Calculated properties

Compound  Space group  Method  Remark  Result
SnV4CGe4  I-4m2  r2SCAN  another spin order may be lower  net moment per formula unit 5.53 μB
Ag2GaAlO4  P-3m1  HSE06  -  net moment per formula unit 0.00 μB
Sr2CrRuO6  P63mc  r2SCAN  -  net magnetic moment per formula unit 0.00 μB
copper(II) hexafluorotitanate  P-1  r2SCAN+U+rVV10  -  magnetic moment 0.00 μB per formula unit
Ca4SnO2  Pnma  r2SCAN  the magnetic order is undecided  total magnetic moment 0.80 μB/formula unit
titanium monotelluride  P-6m2  r2SCAN+rVV10  -  total magnetic moment per formula unit 0.00 μB
Mg3FeInN4  P6_3mc  r2SCAN  -  magnetic moment per formula unit 0.00 μB
IrBe4Al  F-43m  r2SCAN  -  net magnetic moment per formula unit 0.00 μB
SmZnGa  P6_3/mmc  r2SCAN  4f moments left out  net magnetic moment 0.00 μB per formula unit
ScCrTeO6  P321  HSE06  the magnetic order is undecided  net moment per formula unit 1.00 μB
KMo3S3  P6_3/m  r2SCAN+rVV10  -  net moment 0.00 μB/formula unit
Zn2GeO4  R-3  r2SCAN  -  net magnetic moment per formula unit 0.00 μB
Eu2H2(BH4)Cl  Cm  r2SCAN  -  magnetic moment per formula unit 14.0 μB
pyrochlore gadolinium stannate  -  PBE  other calculations of this phase find no net moment  magnetic moment 14.00 μB per formula unit
Cu16Cd8Sn7MoTe24Se8  Cm  r2SCAN+rVV10  the magnetic order is undecided  total magnetic moment per formula unit 2.00 μB
La3MoN5  I4/mcm  r2SCAN  -  magnetic moment 0.00 μB per formula unit